Calculated properties

Q: What does r2SCAN give for hexagonal Mg2AuAl [P63/mmc]?
A: The EFG Vzz (Mg) is -0.43 ×10²¹ V/m², the quadrupole asymmetry parameter for magnesium is 0.00, the Mg NQCC (absolute value) is 2.08 MHz, the highest nuclear quadrupole resonance frequency of magnesium is 0.625 MHz, the EFG Vzz (Al) is 4.65 ×10²¹ V/m² and the quadrupole asymmetry parameter for aluminum is 0.00.

Q: What does r2SCAN give for orthorhombic La4Ni2Ag [Cmcm]?
A: The EFG Vzz (Ni) is 6.58 ×10²¹ V/m², the quadrupole asymmetry parameter for nickel is 0.16, the Ni NQCC (absolute value) is 25.8 MHz, the highest nuclear quadrupole resonance frequency of nickel is 12.9 MHz, the EFG Vzz (Ag) is -1.22 ×10²¹ V/m² and the quadrupole asymmetry parameter for silver is 0.42.

Q: What does r2SCAN give for tetragonal LiRh2Si2 [P4/mbm]?
A: The EFG Vzz (Li) is 0.10 ×10²¹ V/m², the quadrupole asymmetry parameter for lithium is 0.00, the Li NQCC (absolute value) is 0.092 MHz, the highest nuclear quadrupole resonance frequency of lithium is 0.046 MHz, the EFG Vzz (Rh) is -5.13 ×10²¹ V/m² and the quadrupole asymmetry parameter for rhodium is 0.14.

Task: estimate the r2SCAN result for rhombohedral RuPt2Al4 [R-3m].
Answer: EFG Vzz (Ru) -1.40 ×10²¹ V/m², quadrupole asymmetry parameter for ruthenium 0.00, Ru NQCC (absolute value) 15.5 MHz and highest nuclear quadrupole resonance frequency of ruthenium 4.66 MHz

Q: What does r2SCAN+rVV10 give for monoclinic C5H4Cl2Cu3N3 [P21/m]?
A: The EFG Vzz (Cl) is 4.21 ×10²¹ V/m², the quadrupole asymmetry parameter for chlorine is 0.26, the Cl NQCC (absolute value) is 8.32 MHz and the highest nuclear quadrupole resonance frequency of chlorine is 4.21 MHz.

Q: What does r2SCAN give for orthorhombic Ac2UO6 [Immm]?
A: The EFG Vzz (Ac) is -10.6 ×10²¹ V/m², the quadrupole asymmetry parameter for actinium is 0.48, the EFG Vzz (U) is -21.1 ×10²¹ V/m² and the quadrupole asymmetry parameter for uranium is 0.75.

Task: estimate the r2SCAN+rVV10 result for NaSnN [P63mc].
Answer: EFG Vzz (Na) -0.26 ×10²¹ V/m², quadrupole asymmetry parameter for sodium 0.00, Na NQCC (absolute value) 0.649 MHz, highest nuclear quadrupole resonance frequency of sodium 0.324 MHz, EFG Vzz (Sn) -21.7 ×10²¹ V/m² and quadrupole asymmetry parameter for tin 0.00

Task: estimate the r2SCAN result for tetragonal BaPdIn6 [P4/mmm].
Answer: EFG Vzz (Ba) 3.76 ×10²¹ V/m², quadrupole asymmetry parameter for barium 0.00, Ba NQCC (absolute value) 21.5 MHz and highest nuclear quadrupole resonance frequency of barium 10.7 MHz

Task: estimate the r2SCAN result for hexagonal V4AgGaC2 [P-6m2].
Answer: EFG Vzz (C) 0.10 ×10²¹ V/m² and quadrupole asymmetry parameter for carbon 0.00

Task: estimate the r2SCAN+rVV10 result for tetragonal BaAgSb2 [P4/nmm].
Answer: EFG Vzz (Ba) -0.73 ×10²¹ V/m², quadrupole asymmetry parameter for barium 0.00, Ba NQCC (absolute value) 4.17 MHz, highest nuclear quadrupole resonance frequency of barium 2.09 MHz, EFG Vzz (Ag) 0.41 ×10²¹ V/m² and quadrupole asymmetry parameter for silver 0.00

Task: estimate the r2SCAN+U result for FeReF6 [C2/m].
Answer: EFG Vzz (Fe) 21.2 ×10²¹ V/m², quadrupole asymmetry parameter for iron 0.08, EFG Vzz (Re) -1.95 ×10²¹ V/m², quadrupole asymmetry parameter for rhenium 0.60, Re NQCC (absolute value) 91.6 MHz and highest nuclear quadrupole resonance frequency of rhenium 25.9 MHz

Q: What does r2SCAN give for hexagonal CeAuSn [P63mc]?
A: The EFG Vzz (Sn) is 6.46 ×10²¹ V/m² and the quadrupole asymmetry parameter for tin is 0.01.

Task: estimate the r2SCAN+U result for K2TlPuF6 [P21/c].
Answer: EFG Vzz (K) -1.84 ×10²¹ V/m², quadrupole asymmetry parameter for potassium 0.92, K NQCC (absolute value) 2.69 MHz, highest nuclear quadrupole resonance frequency of potassium 1.52 MHz, EFG Vzz (Tl) -9.23 ×10²¹ V/m² and quadrupole asymmetry parameter for thallium 0.58

Q: What does r2SCAN+U give for rhombohedral Ca3FeRhO6 [R-3c]?
A: The EFG Vzz (Rh) is 2.55 ×10²¹ V/m², the quadrupole asymmetry parameter for rhodium is 0.00, the EFG Vzz (O) is 5.79 ×10²¹ V/m², the quadrupole asymmetry parameter for oxygen is 0.77, the O NQCC (absolute value) is 3.58 MHz and the highest nuclear quadrupole resonance frequency of oxygen is 0.985 MHz.

Q: What does r2SCAN give for triclinic MgMn4S6 [P-1]?
A: The EFG Vzz (Mg) is 1.10 ×10²¹ V/m², the quadrupole asymmetry parameter for magnesium is 0.13, the Mg NQCC (absolute value) is 5.28 MHz and the highest nuclear quadrupole resonance frequency of magnesium is 1.58 MHz.

Q: What does r2SCAN+rVV10 give for monoclinic Rb2KGdI6 [C2]?
A: The EFG Vzz (K) is 0.69 ×10²¹ V/m², the quadrupole asymmetry parameter for potassium is 0.34, the K NQCC (absolute value) is 1.01 MHz, the highest nuclear quadrupole resonance frequency of potassium is 0.516 MHz, the EFG Vzz (Gd) is -2.47 ×10²¹ V/m² and the quadrupole asymmetry parameter for gadolinium is 0.77.

Q: What does r2SCAN+rVV10 give for orthorhombic PbInI2Cl [Cmcm]?
A: The EFG Vzz (Pb) is 18.4 ×10²¹ V/m², the quadrupole asymmetry parameter for lead is 0.09, the EFG Vzz (In) is -1.76 ×10²¹ V/m², the quadrupole asymmetry parameter for indium is 0.41, the In NQCC (absolute value) is 32.9 MHz and the highest nuclear quadrupole resonance frequency of indium is 5.40 MHz.

Task: estimate the r2SCAN result for CaMg2Au2Ga2 [R-3m].
Answer: EFG Vzz (Ca) -0.05 ×10²¹ V/m², quadrupole asymmetry parameter for calcium 0.00, Ca NQCC (absolute value) 0.047 MHz, highest nuclear quadrupole resonance frequency of calcium 0.010 MHz, EFG Vzz (Mg) 0.09 ×10²¹ V/m² and quadrupole asymmetry parameter for magnesium 0.00

Task: estimate the r2SCAN result for ScGaSi [Cmcm].
Answer: EFG Vzz (Sc) -0.64 ×10²¹ V/m², quadrupole asymmetry parameter for scandium 0.79, Sc NQCC (absolute value) 3.41 MHz, highest nuclear quadrupole resonance frequency of scandium 0.682 MHz, EFG Vzz (Ga) 2.86 ×10²¹ V/m² and quadrupole asymmetry parameter for gallium 0.89

Task: estimate the r2SCAN+rVV10 result for monoclinic C8H8N6NiS2 [P21/c].
Answer: EFG Vzz (Ni) 8.17 ×10²¹ V/m², quadrupole asymmetry parameter for nickel 0.45, Ni NQCC (absolute value) 32.0 MHz, highest nuclear quadrupole resonance frequency of nickel 16.5 MHz, EFG Vzz (S) 21.1 ×10²¹ V/m² and quadrupole asymmetry parameter for sulfur 0.24

Q: What does r2SCAN give for tetragonal Mg3Pt4Ga [I4/mmm]?
A: The EFG Vzz (Ga) is -0.63 ×10²¹ V/m², the quadrupole asymmetry parameter for gallium is 0.00, the Ga NQCC (absolute value) is 2.60 MHz and the highest nuclear quadrupole resonance frequency of gallium is 1.30 MHz.

Q: What does r2SCAN give for trigonal Sr6Rh2Pt [P-31m]?
A: The EFG Vzz (Sr) is 5.09 ×10²¹ V/m², the quadrupole asymmetry parameter for strontium is 0.94, the Sr NQCC (absolute value) is 37.5 MHz, the highest nuclear quadrupole resonance frequency of strontium is 5.79 MHz, the EFG Vzz (Rh) is -0.27 ×10²¹ V/m² and the quadrupole asymmetry parameter for rhodium is 0.00.

Q: What does r2SCAN give for monoclinic Ta2Nb3Ru2 [C2/m]?
A: The EFG Vzz (Ta) is 6.95 ×10²¹ V/m², the quadrupole asymmetry parameter for tantalum is 0.29, the Ta NQCC (absolute value) is 533 MHz, the highest nuclear quadrupole resonance frequency of tantalum is 113 MHz, the EFG Vzz (Ru) is 4.56 ×10²¹ V/m² and the quadrupole asymmetry parameter for ruthenium is 0.54.

Q: What does r2SCAN+rVV10 give for orthorhombic FeC6N2H4Br2 [Pmc21]?
A: The EFG Vzz (Fe) is 19.7 ×10²¹ V/m² and the quadrupole asymmetry parameter for iron is 0.45.

Q: What does r2SCAN give for monoclinic Cu2ZrTeSe2 [C2/m]?
A: The EFG Vzz (Zr) is -4.41 ×10²¹ V/m², the quadrupole asymmetry parameter for zirconium is 0.64, the Zr NQCC (absolute value) is 18.8 MHz, the highest nuclear quadrupole resonance frequency of zirconium is 5.27 MHz, the EFG Vzz (Te) is -12.3 ×10²¹ V/m² and the quadrupole asymmetry parameter for tellurium is 0.32.

Q: What does r2SCAN give for monoclinic Sc3SbSe2 [C2/c]?
A: The EFG Vzz (Sb) is 1.30 ×10²¹ V/m², the quadrupole asymmetry parameter for antimony is 0.04, the Sb NQCC (absolute value) is 17.1 MHz and the highest nuclear quadrupole resonance frequency of antimony is 5.14 MHz.

Task: estimate the r2SCAN result for Y2Sc2Sn2N [I4/mmm].
Answer: EFG Vzz (Y) -3.42 ×10²¹ V/m², quadrupole asymmetry parameter for yttrium 0.00, EFG Vzz (Sc) -7.20 ×10²¹ V/m², quadrupole asymmetry parameter for scandium 0.23, Sc NQCC (absolute value) 38.3 MHz and highest nuclear quadrupole resonance frequency of scandium 8.16 MHz

Q: What does r2SCAN+U give for tetragonal Ca3Fe2Hf2SiO12 [I41/acd]?
A: The EFG Vzz (Fe) is -5.93 ×10²¹ V/m², the quadrupole asymmetry parameter for iron is 0.52, the EFG Vzz (Hf) is 22.2 ×10²¹ V/m², the quadrupole asymmetry parameter for hafnium is 0.54, the Hf NQCC (absolute value) is 1805 MHz and the highest nuclear quadrupole resonance frequency of hafnium is 375 MHz.

Q: What does r2SCAN give for tetragonal LaRuIrGe2 [I-4m2]?
A: The EFG Vzz (La) is -12.2 ×10²¹ V/m², the quadrupole asymmetry parameter for lanthanum is 0.00, the La NQCC (absolute value) is 61.0 MHz, the highest nuclear quadrupole resonance frequency of lanthanum is 13.1 MHz and the quadrupole asymmetry parameter for ruthenium is 0.00.

Q: What does r2SCAN give for orthorhombic YMg5Pt2 [Immm]?
A: The EFG Vzz (Y) is 11.8 ×10²¹ V/m² and the quadrupole asymmetry parameter for yttrium is 0.01.

Q: What does r2SCAN give for orthorhombic Ba3LaY2Cu6O14 [Fmm2]?
A: The EFG Vzz (La) is 5.19 ×10²¹ V/m², the quadrupole asymmetry parameter for lanthanum is 0.36, the La NQCC (absolute value) is 25.9 MHz and the highest nuclear quadrupole resonance frequency of lanthanum is 5.47 MHz.

Q: What does r2SCAN+rVV10 give for triclinic C11H20Cl3GaN2 [P-1]?
A: The EFG Vzz (Ga) is -7.36 ×10²¹ V/m², the quadrupole asymmetry parameter for gallium is 0.22, the Ga NQCC (absolute value) is 30.4 MHz and the highest nuclear quadrupole resonance frequency of gallium is 15.3 MHz.